HSE06, with r²SCAN's spin-orbit correction run on zinc-blende GeSi finished: calculated cell absorber Eg = 1.03 eV [lab value: Si0.5Ge0.5 (alloy, amorphous): optical gap = 1.43 eV (film, hydrogenated a-Si,Ge:H, about 50 at.% Ge, magnetron sputtered, Tauc plot)]
HSE06, with r²SCAN's spin-orbit correction run on chalcopyrite CdSiAs2 finished: calculated cell absorber Eg = 1.39 eV [lab value: band gap = 1.55 eV (chalcopyrite, 298 K, direct)]